{"compound": "Sr3SbBO3", "space_group": "P63/mmc", "system": "Sr vacancy, site 2b at 0 0 0.25", "method": "r2SCAN with HSE06 band edges", "remark": "further charges may be stable", "300 K emission peak width (FWHM) for capture of a CBM electron by the -1 charge state [eV]": 0.37}
{"compound": "CeHf3O8", "space_group": "P1", "system": "Gd on Ce's site", "method": "r2SCAN with HSE06 band edges", "300 K emission peak width (FWHM) for capture of a CBM electron by the 0 charge state [eV]": 0.58}
{"compound": "α-Si3N4", "space_group": "P31c", "system": "Ti on Si's site, site 6c at 0.08 0.51 0", "method": "r2SCAN with HSE06 band edges", "emission FWHM at 300 K for hole capture in charge state -1 [eV]": 0.67}
{"compound": "Mg2(BO3)F", "space_group": "Pnma", "system": "Si on B's site", "method": "r2SCAN with HSE06 band edges", "emission FWHM at 300 K for hole capture in charge state 0 [eV]": 0.97}
{"compound": "cubic lanthanum sesquioxide", "system": "Zr at the La position, crystallographic site 8a located at 0, 0, 0", "method": "DFT-HSE06", "emission FWHM at 300 K for hole capture in charge state 0 [eV]": 0.58}
{"compound": "zircon-type calcium chromate(VI)", "system": "Y at the Ca position", "method": "r2SCAN with HSE06 band edges", "remark": "further charges may be stable; Its formation energy is below zero at every Fermi level, so either the crystal takes up this defect in bulk, or a competing phase that would limit it isn't listed", "emission FWHM at 300 K for hole capture in charge state 0 [eV]": 0.62}
{"compound": "4H-carborundum", "system": "interstitial Ni atom", "method": "DFT-HSE06", "remark": "further charges may be stable", "300 K emission peak width (FWHM) for capture of a CBM electron by the +1 charge state [eV]": 0.46}
{"compound": "stannite CZGeSe", "system": "Sb at the Ge position", "method": "r2SCAN with HSE06 band edges", "emission FWHM at 300 K for hole capture in charge state 0 [eV]": 0.24}
{"compound": "Ca2LaNbO6", "space_group": "Pc", "system": "F on O's site, site 2a at 0.97 0.47 0.81", "method": "r2SCAN with HSE06 band edges", "remark": "further charges may be stable", "emission FWHM at 300 K for hole capture in charge state 0 [eV]": 0.69}
{"compound": "Ag2HfF6", "space_group": "P-62m", "system": "Ag interstitial", "method": "r2SCAN with HSE06 band edges", "emission FWHM at 300 K for hole capture in charge state -1 [eV]": 0.52}
{"compound": "CuInGeSe4", "space_group": "I-4", "system": "antisite Ge on the In sublattice", "method": "r2SCAN+rVV10 with HSE06 band edges", "emission FWHM at 300 K for hole capture in charge state 0 [eV]": 0.30}
{"compound": "Li4SeO5", "space_group": "C2/c", "system": "missing Li atom, at (0.11, 0.17, 0.44), Wyckoff 8f", "method": "r2SCAN with HSE06 band edges", "remark": "further charges may be stable", "300 K emission peak width (FWHM) for capture of a CBM electron by the 0 charge state [eV]": 0.80}
{"compound": "Sr5CaAl2O8F2", "space_group": "Fmm2", "system": "Mg at the Al position", "method": "r2SCAN with HSE06 band edges", "remark": "further charges may be stable", "300 K emission peak width (FWHM) for capture of a CBM electron by the 0 charge state [eV]": 0.73}
{"compound": "potassium calcium trifluoride", "space_group": "Pnma", "system": "Nd at the Ca position", "method": "r2SCAN with HSE06 band edges", "emission FWHM at 300 K for hole capture in charge state 0 [eV]": 0.80}
{"compound": "ordered Hf0.5Ti0.5O2", "space_group": "P-1", "system": "N at the O position, Wyckoff site 2i, x = 0.22, y = 0.08, z = 0.88", "method": "DFT-HSE06", "remark": "further charges may be stable", "300 K emission peak width (FWHM) for capture of a CBM electron by the 0 charge state [eV]": 0.72}
{"compound": "Y4Ga2O9", "space_group": "P2_1/c", "system": "antisite Y on the Ga sublattice, Wyckoff 4e, x = 0.09, y = 0.67, z = 0.39", "method": "r2SCAN with HSE06 band edges", "emission FWHM at 300 K for hole capture in charge state -2 [eV]": 0.74}
{"compound": "ScTaO4", "space_group": "Pnc2", "system": "Mg on Sc's site", "method": "r2SCAN with HSE06 band edges", "remark": "further charges may be stable", "300 K emission peak width (FWHM) for capture of a CBM electron by the 0 charge state [eV]": 0.72}
{"compound": "RbPt2S3", "space_group": "R-3m", "system": "Br at the S position", "method": "r2SCAN with HSE06 band edges", "emission FWHM at 300 K for hole capture in charge state 0 [eV]": 0.38}
{"compound": "CaTi2O5", "space_group": "Pbam", "system": "antisite Ca on the Ti sublattice, 4h site at (0.12, 0.64, 0.5)", "method": "r2SCAN with HSE06 band edges", "300 K emission peak width (FWHM) for capture of a CBM electron by the -1 charge state [eV]": 0.74}
{"compound": "ordered Mg0.125Zn0.875Se", "space_group": "F-43m", "system": "Zr at the Mg position", "method": "DD-RSH-CAM", "remark": "further charges may be stable", "emission FWHM at 300 K for hole capture in charge state +1 [eV]": 0.30}
{"compound": "BaSi(PO4)2", "space_group": "C2/m", "system": "missing O atom, Wyckoff site 4i, x = 0.32, y = 0, z = 0.88", "method": "r2SCAN with HSE06 band edges", "remark": "further charges may be stable", "300 K emission peak width (FWHM) for capture of a CBM electron by the +2 charge state [eV]": 1.01}
{"compound": "RuP3", "space_group": "P-1", "system": "missing P atom, Wyckoff site 2i, x = 0.16, y = 0.78, z = 0.34", "method": "r2SCAN with HSE06 band edges", "remark": "further charges may be stable", "emission FWHM at 300 K for hole capture in charge state 0 [eV]": 0.20}
{"compound": "zinc-blende GaSb", "space_group": "F-43m", "system": "interstitial Sb", "method": "r2SCAN+rVV10 with HSE06 band edges", "emission FWHM at 300 K for hole capture in charge state -1 [eV]": 0.17}
{"compound": "SrSnTeO6", "space_group": "P312", "system": "Al at the Sn position", "method": "r2SCAN with HSE06 band edges", "remark": "further charges may be stable", "300 K emission peak width (FWHM) for capture of a CBM electron by the 0 charge state [eV]": 0.85}
{"compound": "Li3TlTiS4", "space_group": "P-43m", "system": "Co at the Li position", "method": "r2SCAN+rVV10 with HSE06 band edges", "remark": "further charges may be stable", "emission FWHM at 300 K for hole capture in charge state 0 [eV]": 0.31}
{"compound": "Ca2HfO4", "space_group": "Pbam", "system": "Al on Hf's site", "method": "r2SCAN with HSE06 band edges", "300 K emission peak width (FWHM) for capture of a CBM electron by the 0 charge state [eV]": 0.76}
{"compound": "Sc4In2O9", "space_group": "P-3c1", "system": "Mg at the Sc position, Wyckoff position 4d (1/3, 2/3, 0.31)", "method": "r2SCAN with HSE06 band edges", "remark": "further charges may be stable", "300 K emission peak width (FWHM) for capture of a CBM electron by the 0 charge state [eV]": 0.66}
{"compound": "stannic iodate", "space_group": "P-1", "system": "Cr at the Sn position", "method": "r2SCAN+rVV10 with HSE06 band edges", "300 K emission peak width (FWHM) for capture of a CBM electron by the 0 charge state [eV]": 0.62}
{"compound": "CdPdF6", "space_group": "R-3", "system": "antisite Pd on the Cd sublattice", "method": "r2SCAN with HSE06 band edges", "remark": "further charges may be stable", "300 K emission peak width (FWHM) for capture of a CBM electron by the +1 charge state [eV]": 0.47}
{"compound": "ordered Ga0.25Al1.75O3", "space_group": "R-3", "system": "missing O atom, at (0.0, 0.16, 0.25), Wyckoff 18f", "method": "DD-RSH-CAM", "remark": "further charges may be stable", "emission FWHM at 300 K for hole capture in charge state +1 [eV]": 0.84}
{"compound": "Ca2Ti3O8", "space_group": "C2/m", "system": "Ti interstitial", "method": "r2SCAN with HSE06 band edges", "remark": "further charges may be stable", "emission FWHM at 300 K for hole capture in charge state +3 [eV]": 0.66}
{"compound": "Sr2CaP2", "space_group": "Ibam", "system": "Eu at the Ca position", "method": "r2SCAN+rVV10 with HSE06 band edges", "300 K emission peak width (FWHM) for capture of a CBM electron by the +1 charge state [eV]": 0.28}